Q: What does r2SCAN give for orthorhombic La4AgSiN (Cmcm, No. 63)?
A: The 11 component of the elastic stiffness tensor in Voigt notation is 103 GPa, the 12 component of the elastic stiffness tensor in Voigt notation is 47.3 GPa, the 13 component of the elastic stiffness tensor in Voigt notation is 37.2 GPa, the 22 component of the elastic stiffness tensor in Voigt notation is 106 GPa, the 23 component of the elastic stiffness tensor in Voigt notation is 45.4 GPa and the 33 component of the elastic stiffness tensor in Voigt notation is 103 GPa.

Task: estimate the r2SCAN+rVV10 result for orthorhombic barium arsenide Ba5As4 (Cmce, No. 64).
Answer: shear modulus 18.7 GPa, modulus of elasticity 48.0 GPa, Poisson's ratio 0.28, crystal density 5.28 g cm⁻³, bulk modulus under hydrostatic loading 36.5 GPa and A^U 0.64

Task: estimate the r2SCAN result for orthorhombic perovskite lanthanum indium oxide.
Answer: directionally averaged linear thermal expansion coefficient α_L at 1000 K 9.2 ppm/K and directionally averaged linear thermal expansion coefficient α_L at 1300 K 9.3 ppm/K

Q: What does HSE06 give for cubic calcium lanthanum selenide CaLa2Se4 (Fd-3m, No. 227)?
A: The calculated VBM–CBM gap is 3.05 eV.

Task: estimate the r2SCAN+rVV10 result for orthorhombic CuZn2Ga intermetallic (Pmm2, No. 25).
Answer: magnetic moment 0.00 μB/atom

Q: What does r2SCAN shifted to the HSE06 gap give for La3NiSiS7 (P1)?
A: The calculated absorption threshold measured from the band-gap energy is 0.03 eV, the direct absorption edge (α = 10 μm⁻¹) is 2.24 eV, the absorption coefficient at 589 nm from direct transitions is 0.00 per μm and the ideal PCE at 0.5 μm absorber thickness (direct transitions only) is 8.7 %.

Task: estimate the HSE06 + SOC result for monoclinic magnesium platinum gold oxide MgPtAu2O4 (P2/m, No. 10).
Answer: ratio of electrical conductivity to relaxation time at 600 K without doping 0.0042 ×10¹⁸ per Ω m s and ratio of electrical conductivity to relaxation time at 900 K without doping 0.087 ×10¹⁸ per Ω m s

Q: What does PBEsol give for SrLaGa8 (C2/m) (+0.5% biaxial strain in the (001) plane)?
A: The volume is 20.6 Å3/atom.

Task: estimate the r2SCAN with HSE06 band edges result for nitrogen replacing oxygen in orthorhombic strontium hafnium oxide (Pnma, No. 62) (crystallographic site 8d, x/a = 0.22, y/b = 0.54, z/c = 0.72) (remark: further charges may be stable).
Answer: no-phonon line energy for electron trapping by the defect in charge state 0 3.63 eV, reorganization energy for electron capture by the q = 0 defect 1.25 eV, average phonon energy for electron capture in charge state 0 51 meV, lower limit on the Huang–Rhys factor for electron capture by a center of charge 0 24.6 and vertical emission energy for radiative electron capture by the 0 state 2.38 eV

Task: estimate the r2SCAN result for GdPt3 (Pm-3m).
Answer: shear modulus 71.2 GPa, modulus of elasticity 189 GPa, Poisson's ratio 0.33, crystal density 17.6 g cm⁻³, bulk modulus under hydrostatic loading 182 GPa and A^U 0.27

Q: What does r2SCAN give for orthorhombic Y3Cu2 intermetallic (Cmmm, No. 65)?
A: The 44 component of the elastic stiffness tensor in Voigt notation is 10.9 GPa, the 55 component of the elastic stiffness tensor in Voigt notation is 29.4 GPa and the 66 component of the elastic stiffness tensor in Voigt notation is 32.5 GPa.

Task: estimate the r2SCAN result for orthorhombic lanthanum scandium silicide LaSc3Si3 (Cmcm, No. 63).
Answer: crystal density 3.95 g cm⁻³, energy relative to the most stable decomposition products 144 meV/atom, E_coh 4.98 eV per atom and total DOS at the Fermi energy 0.65 per eV per atom